{"compound": "CsRb2TcCl8", "space_group": "P2/m, monoclinic", "method": "r²SCAN+rVV10", "effective hole mass parallel to a [m₀]": 0.10}
{"compound": "cesium perbromate", "space_group": "I41/amd, tetragonal", "method": "r2SCAN", "electron effective mass [m₀]": 0.72}